DFT results

formula & space group & functional & result \\
\hline
TaBTe & R3̄m & LDA & cell volume V (hexagonal axes, 18 atoms) 290.9 Å³ \\
Rb₂PbGeBr₆ & Pc & r2SCAN & cell volume V (Z = 2) 730.0 Å³ \\
Cd₈SSe₃Te₄ & C2/m & PET-MAD-S 1.6 (machine-learned potential) & cell volume V (32 atoms) 804.8 Å³ \\
SnSi₂C₃ & Imm2 & PBE & cell volume V (Z = 2) 179.3 Å³ \\
rock-salt lutetium monoselenide & - & r2SCAN & cell volume V (8 atoms) 176.2 Å³ \\
K₂AgOBr & P4/mmm & r2SCAN & cell volume V 122.9 Å³; number of atoms in the cell 5; volume per atom 24.58 Å³ \\
BaSrZr₂O₆ & P4/mmm & SevenNet-0 (machine-learned potential) & cell volume V 151.0 Å³; number of formula units Z 1 \\
CsLuMnSe₃ & Cmcm & r²SCAN+rVV10 & cell volume V 701.5 Å³; number of formula units Z 4; volume per atom 29.23 Å³ \\
titanium trisulfide & P2₁/m & optB88-vdW & cell volume V 151.3 Å³; number of formula units Z 2; volume per atom 18.92 Å³ \\
TiVO2 & R-3m & PBE & cell volume V (hexagonal axes) 117.0 Å³; number of atoms in the cell 12 \\
rock-salt scandium phosphide & Fm3̄m & LDA & cell volume V (Z = 4) 141.0 Å³ \\
Li₂SrRh₂ & I4/mmm & r2SCAN & cell volume V (Z = 2) 188.3 Å³; volume per atom 18.83 Å³ \\